First-principles data

At the r2SCAN level, Na₈Se₃O (Pm3̄m, No. 221) shows a mean atomic volume of 22.6 Å3/atom.
At the r2SCAN level, Co₃Rh (P6₃/mmc, No. 194) shows a 400–700 nm absorption cross section per volume of a sphere in water in the small-particle limit of 9.2 μm²/μm³ and a 700–1350 nm absorption cross section per volume of a sphere in water in the small-particle limit of 3.1 μm²/μm³.